{"compound": "BiBaSbO6", "space_group": "No. 149", "method": "MS-PBEl", "unit cell volume (9 atoms) [Å³]": 154.7}
{"compound": "AlGa3Sm4Sr4O16", "space_group": "No. 1", "method": "rev-vdW-DF2", "unit cell volume [Å³]": 386.4, "number of formula units Z": 1}
{"compound": "SnGaNi6", "space_group": "No. 187", "method": "r²SCAN+rVV10", "unit cell volume (Z = 1) [Å³]": 93.60, "volume per atom [Å³]": 11.70}
{"compound": "Sr3As4S9", "space_group": "No. 33", "method": "DFT-r2SCAN", "unit cell volume (64 atoms) [Å³]": 1578}